DFT results

## SrNiPdSi2 (I-4m2)
DFT (r2SCAN) results
electric field gradient Vzz at Sr: -1.83 ×10²¹ V/m²
Sr quadrupolar asymmetry parameter ηQ: 0.00
Sr quadrupolar coupling constant CQ (absolute value): 13.5 MHz
max. NQR freq. (Sr): 2.24 MHz
electric field gradient Vzz at Ni: -0.44 ×10²¹ V/m²
Ni quadrupolar asymmetry parameter ηQ: 0.00

## Ag3CuSb3Se8 (R-3m)
DFT (r2SCAN) results
electric field gradient Vzz at Ag: 0.96 ×10²¹ V/m²
Ag quadrupolar asymmetry parameter ηQ: 0.38
electric field gradient Vzz at Cu: -0.79 ×10²¹ V/m²
Cu quadrupolar asymmetry parameter ηQ: 0.00
Cu quadrupolar coupling constant CQ (absolute value): 4.21 MHz
max. NQR freq. (Cu): 2.11 MHz

## monoclinic Y6Ge2BiSe3 (C2/m)
r2SCAN+rVV10 results
electric field gradient Vzz at Ge: 1.04 ×10²¹ V/m²
Ge quadrupolar asymmetry parameter ηQ: 0.08
Ge quadrupolar coupling constant CQ (absolute value): 4.92 MHz
max. NQR freq. (Ge): 0.820 MHz
electric field gradient Vzz at Bi: 4.32 ×10²¹ V/m²
Bi quadrupolar asymmetry parameter ηQ: 0.32

## Tl2SnTeS5 (Cmc21)
r2SCAN+rVV10 results
electric field gradient Vzz at Sn: -10.6 ×10²¹ V/m²
Sn quadrupolar asymmetry parameter ηQ: 0.33
electric field gradient Vzz at Te: -22.8 ×10²¹ V/m²
Te quadrupolar asymmetry parameter ηQ: 0.19